1. NiAu₃ (P4/mmm): DFT (PBEsol) formation energy per atom 0.03 eV atom⁻¹
2. HfPtSn (F-43m): HSE06+D3 formation energy per atom -1.17 eV atom⁻¹
3. CsNa₂NbO₄ (I4̄2m): DFT (PBEsol) formation energy per atom -2.25 eV atom⁻¹
4. Pt3Zn (Cmmm): DFT (PBEsol) formation energy per atom -0.33 eV atom⁻¹
5. AgYS₂ (Amm2): DFT (r2SCAN) formation energy per atom -1.54 eV atom⁻¹
6. Sc₆In₂N (Fm3̄m): DFT (PBEsol) formation energy per atom -0.82 eV atom⁻¹
7. CaThBr₆ (C2/m): r2SCAN+D3(BJ) formation energy per atom -2.28 eV atom⁻¹
8. Na₃ReO₄(OH)₂ (P2₁/m): DFT (r2SCAN) formation energy per atom -1.73 eV atom⁻¹
9. MoPt₄ (I4/mmm): TM (remark: doubtful: it includes the strain energy of another functional's geometry) formation energy per atom -0.19 eV atom⁻¹
10. V5As4 (I4/m): DFT (r2SCAN) formation energy per atom -0.60 eV atom⁻¹
11. In₂SnTe (I4̄2d): DFT (LDA) (remark: doubtful: it includes the strain energy of another functional's geometry) formation energy per atom -0.09 eV atom⁻¹
12. Ti4AgAl5 (P4/mmm): DFT (r2SCAN) formation energy per atom -0.37 eV atom⁻¹
13. CrSi₃ (P1̄): DFT (r2SCAN) formation energy per atom 0.03 eV atom⁻¹
14. (Br₅)(AsF₆) (C2/c): r2SCAN+rVV10 formation energy per atom -1.27 eV atom⁻¹
15. Hf₃Rh₂Pt (P4/mmm): SOGGA11 formation energy per atom -0.95 eV atom⁻¹
16. body-centered tetragonal zinc oxide: DFT (r2SCAN) formation energy per atom -1.60 eV atom⁻¹; vs experimental value: ZnO (zincite, P63mc): formation enthalpy -1.8048 eV/atom (298 K)